Simulation summary

1. Cu2CoScO5 [C2/m]: r2SCAN+U average volume per atom 11 Å3/atom
2. AgHf2O3(BO3) [Pbca]: r2SCAN meta-GGA average volume per atom 11 Å3/atom
3. Ti2Ta2O9 [C2/c]: r2SCAN meta-GGA average volume per atom 11 Å3/atom
4. Hg2Br3I [Cm], at 1 GPa: rVV10 average volume per atom 32 Å3/atom
5. BaAuZnGe2 [I4mm]: DFT (PBEsol) average volume per atom 22 Å3/atom
6. C12H6HgI2N2O2 [Cc]: r2SCAN+rVV10 average volume per atom 14 Å3/atom
7. Rh2Pd3 [R-3m]: SG4 average volume per atom 14 Å3/atom
8. ordered Pb2HgSe2.5Te0.5 [P-3m1]: r2SCAN meta-GGA average volume per atom 28 Å3/atom
9. KCeMo2O8 [P-3m1]: r2SCAN+U average volume per atom 20 Å3/atom
10. La2MnAuC [P4/mmm]: r2SCAN meta-GGA average volume per atom 22 Å3/atom
11. Mg2GeSe4 [Fd-3m], at 3 GPa: r2SCAN meta-GGA average volume per atom 22 Å3/atom
12. SiSbSe3 [R-3]: rVV10 average volume per atom 27 Å3/atom
13. BaPtIn [P213]: r2SCAN meta-GGA average volume per atom 31 Å3/atom
14. Cu2GeTe2S [Imm2]: r2SCAN+rVV10 average volume per atom 23 Å3/atom
15. ordered MgHf0.5Zr0.5Cu2 [P4/mmm]: PET-MAD-S 1.6 (machine-learned potential) average volume per atom 16 Å3/atom
16. CoAu5 [P4/mmm], ε_biax = +1.5% in the (001) plane: OFR2 average volume per atom 16 Å3/atom
17. MnBr2Cl [Pnna]: r2SCAN+U+rVV10 average volume per atom 25 Å3/atom
18. K3InBi2 [Ibam]: r2SCAN+rVV10 average volume per atom 41 Å3/atom
19. Ta9Mo2Tc9 [Pmmm]: r2SCAN meta-GGA average volume per atom 16 Å3/atom
20. K2CdSi [Cmcm]: r2SCAN meta-GGA average volume per atom 33 Å3/atom
21. SrSbS2I [P2_1/m]: r2SCAN+rVV10 average volume per atom 33 Å3/atom
22. SrPd2Bi2 [P2_1/m]: r2SCAN meta-GGA average volume per atom 26 Å3/atom
23. Eu2GaI [P21/m]: r2SCAN+rVV10 average volume per atom 31 Å3/atom
24. V5Ga [Cmmm]: r2SCAN+D3(BJ)-ATM average volume per atom 13 Å3/atom
25. Ca2TiRh5B2 [P4/mbm]: r2SCAN meta-GGA average volume per atom 14 Å3/atom
26. PdHf2O6 [Pbcn]: r2SCAN meta-GGA average volume per atom 12 Å3/atom
27. Ba5S4Br [Immm]: r2SCAN+rVV10 average volume per atom 33 Å3/atom
28. ScAuIn5 [P4/mmm]: N12 average volume per atom 23 Å3/atom
29. V3Cr8Al [P3m1]: r2SCAN meta-GGA average volume per atom 12 Å3/atom
30. LuTa3O9 [Pnma]: r2SCAN meta-GGA average volume per atom 11 Å3/atom
31. La2CuSi [Fm-3m]: r2SCAN+D3(BJ) average volume per atom 25 Å3/atom
32. Ta3Te2S4 [P3m1]: r2SCAN+rVV10 average volume per atom 22 Å3/atom